Computed values

With r²SCAN, we obtain for La5PdGa2 (Pbam) a mean Bader effective charge QB of La of 1.08 e, a mean Bader effective charge QB of Pd of -1.89 e and a mean Bader effective charge QB of Ga of -1.74 e. Calculations on Ba2AgAl3Sn4 (P-4m2) with r²SCAN yield a mean Bader effective charge QB of Ba of 1.27 e, a mean Bader effective charge QB of Ag of -0.43 e, a mean Bader effective charge QB of Al of 0.80 e and a mean Bader effective charge QB of Sn of -1.13 e. With r²SCAN, we obtain for FeRu2Ir9 (P4/mmm) a mean Bader effective charge QB of Fe of 0.89 e, a mean Bader effective charge QB of Ru of 0.39 e and a mean Bader effective charge QB of Ir of -0.19 e. With r²SCAN, we obtain for MgAg2Au (F-43m) a mean Bader effective charge QB of Mg of 1.61 e, a mean Bader effective charge QB of Ag of -0.25 e and a mean Bader effective charge QB of Au of -1.12 e. Calculations on spinel Al2Se4Zn with r²SCAN yield a mean Bader effective charge QB of Zn of 0.85 e, a mean Bader effective charge QB of Al of 2.25 e and a mean Bader effective charge QB of Se of -1.34 e. Calculations on Cr2SiV (Ama2) with r²SCAN yield a mean Bader effective charge QB of V of 0.74 e, a mean Bader effective charge QB of Cr of 0.18 e and a mean Bader effective charge QB of Si of -1.11 e. With r²SCAN, we obtain for LaAg3Ga (Cm) a mean Bader effective charge QB of La of 1.55 e, a mean Bader effective charge QB of Ag of -0.47 e and a mean Bader effective charge QB of Ga of -0.14 e. Calculations on Ca3Ga2Pd7 (R-3m) with r²SCAN yield a mean Bader effective charge QB of Ca of 1.40 e, a mean Bader effective charge QB of Pd of -0.72 e and a mean Bader effective charge QB of Ga of 0.41 e. With r²SCAN, we obtain for Al8ErFe4 (I4/mmm) a mean Bader effective charge QB of Er of 1.46 e, a mean Bader effective charge QB of Fe of -2.02 e and a mean Bader effective charge QB of Al of 0.83 e. Calculations on BiCdClSe2 (C2/m) with r2SCAN+rVV10 yield a mean Bader effective charge QB of Bi of 1.21 e, a mean Bader effective charge QB of Cd of 0.99 e, a mean Bader effective charge QB of Se of -0.75 e and a mean Bader effective charge QB of Cl of -0.70 e. Calculations on Br2I4Tl2U (C2/m) with r2SCAN+U yield a mean Bader effective charge QB of Tl of 0.70 e, a mean Bader effective charge QB of U of 2.10 e, a mean Bader effective charge QB of I of -0.57 e and a mean Bader effective charge QB of Br of -0.61 e. With r²SCAN, we obtain for Cu4Pd7Zn (P-3m1) a mean Bader effective charge QB of Pd of -0.22 e, a mean Bader effective charge QB of Cu of 0.24 e and a mean Bader effective charge QB of Zn of 0.54 e. Calculations on Pt2Te (P6_3/mmc) with r²SCAN yield a mean Bader effective charge QB of Pt of -0.27 e and a mean Bader effective charge QB of Te of 0.55 e. With r2SCAN+rVV10, we obtain for YSb3 (Pmm2) a mean Bader effective charge QB of Y of 1.75 e and a mean Bader effective charge QB of Sb of -0.58 e. Calculations on CaO3Pd (Imma) with r²SCAN yield a mean Bader effective charge QB of Ca of 1.61 e, a mean Bader effective charge QB of Pd of 1.48 e and a mean Bader effective charge QB of O of -1.03 e. Calculations on C8H4O4Zn (P2_1/c) with r2SCAN+rVV10 yield a mean Bader effective charge QB of Zn of 1.42 e, a mean Bader effective charge QB of H of 0.07 e, a mean Bader effective charge QB of C of 0.41 e and a mean Bader effective charge QB of O of -1.26 e. With r²SCAN, we obtain for Cr2CuPd6 (Fmmm) a mean Bader effective charge QB of Cr of 0.96 e, a mean Bader effective charge QB of Pd of -0.34 e and a mean Bader effective charge QB of Cu of 0.12 e. Calculations on CeO5W (C2/c) with r²SCAN yield a mean Bader effective charge QB of Ce of 2.47 e, a mean Bader effective charge QB of W of 3.19 e and a mean Bader effective charge QB of O of -1.13 e. With r²SCAN, we obtain for Ge5La (Immm) a mean Bader effective charge QB of La of 1.47 e and a mean Bader effective charge QB of Ge of -0.29 e. With r2SCAN+rVV10, we obtain for AtFRa (P4/nmm) a mean Bader effective charge QB of Ra of 1.62 e, a mean Bader effective charge QB of At of -0.73 e and a mean Bader effective charge QB of F of -0.89 e. With r2SCAN+U, we obtain for CsMn2V2O7Cl (Pma2) a mean Bader effective charge QB of Cs of 0.91 e, a mean Bader effective charge QB of Mn of 1.58 e, a mean Bader effective charge QB of V of 2.27 e, a mean Bader effective charge QB of O of -1.12 e and a mean Bader effective charge QB of Cl of -0.77 e. Calculations on Nb2Ti6V (C2/m) with r²SCAN yield a mean Bader effective charge QB of Ti of 0.44 e, a mean Bader effective charge QB of Nb of -0.83 e and a mean Bader effective charge QB of V of -0.99 e. Calculations on GaLa2Zn2 (C2/m) with r²SCAN yield a mean Bader effective charge QB of La of 1.23 e, a mean Bader effective charge QB of Zn of -0.79 e and a mean Bader effective charge QB of Ga of -0.90 e. With r²SCAN, we obtain for Sc2Ni3 (Immm) a mean Bader effective charge QB of Sc of 1.52 e and a mean Bader effective charge QB of Ni of -1.01 e.